Calculated properties

Q: What does r2SCAN give for Fe5Ir4 (space group I4/mmm) (remark: other calculations of this phase find no net moment)?
A: The total magnetic moment per formula unit is 15.14 μB.

Task: estimate the r²SCAN+rVV10 result for Bi3LaSr3 (space group P213).
Answer: total magnetic moment per formula unit 0.00 μB

Q: What does r²SCAN+rVV10 give for CoFeGa2Ir2Mn2 (space group P-4m2) (remark: another spin order may be lower)?
A: The total magnetic moment per formula unit is 11.23 μB.

Q: What does optB88-vdW give for Al4Cu3PdZr4 (space group P2/m) (remark: doubtful: a missing or small moment may come from starting with too little spin, or none)?
A: The total magnetic moment per formula unit is 0.00 μB.

Q: What does LDA give for Co2Ir (space group I4/mmm) (remark: not the ground state)?
A: The total magnetic moment per formula unit is 3.26 μB.

Task: estimate the r2SCAN result for Al2CMnTa3 (space group Fd-3m).
Answer: total magnetic moment per formula unit 2.2 μB

Q: What does HSE06 give for CrMoN4W2 (space group P-6) (remark: doubtful; another spin order may be lower)?
A: The total magnetic moment per formula unit is 2.22 μB.

Task: estimate the r²SCAN+rVV10 result for Sc2Rh5ZnB2 (space group P4/mbm).
Answer: total magnetic moment per formula unit 0.00 μB

Q: What does r2SCAN give for Rb2BaCu4O8 (space group C2/m)?
A: The total magnetic moment per formula unit is 0.00 μB.

Task: estimate the PBEsol result for Co2O6PbTi (space group R3) (remark: another spin order may be lower).
Answer: total magnetic moment per formula unit 3.08 μB

Task: estimate the r2SCAN result for C8Sc4Zr5 (space group P-1).
Answer: total magnetic moment per formula unit 0.00 μB

Q: What does r2SCAN give for Ba3SnS (space group R3c)?
A: The total magnetic moment per formula unit is 0.00 μB.

Q: What does r²SCANh give for BaTi6O13 (space group P-1)?
A: The total magnetic moment per formula unit is 0.00 μB.

Task: estimate the r2SCAN result for S5Se3VW3 (space group P3m1) (remark: another spin order may be lower).
Answer: total magnetic moment per formula unit 0.96 μB

Task: estimate the PBEsol result for Co2O5Y2 (space group P42/m) (remark: another spin order may be lower).
Answer: total magnetic moment per formula unit 2.00 μB

Task: estimate the HSE06 result for As4CrFe2Mo (space group Pm) (remark: another spin order may be lower).
Answer: total magnetic moment per formula unit 8.12 μB